When Al6P2As3Sb (space group Cm, no. 8) is calculated with GFN1-xTB (tight binding), the cell volume is 527.3 Å³ and the number of atoms in the cell is 24.
When CaLa2Zn8 (space group Immm) is calculated with r²SCAN, the cell volume is 460.5 Å³ and the number of atoms in the cell is 22.
We ran GFN1-xTB (tight binding) on Ti2SSe3 (space group P3m1, no. 156) (remark: doubtful: it relaxed to a cell whose proportions differ from the given one's by over 8%) and found that its cell volume is 112.2 Å³, its number of formula units Z is 1 and its volume per atom is 18.70 Å³.
When the Ti-Ni-Zn compound Ti3Ni2Zn3 (space group P4/mmm, no. 123) is calculated with r²SCAN, the cell volume is 112.8 Å³, the number of formula units Z is 1 and the volume per atom is 14.10 Å³.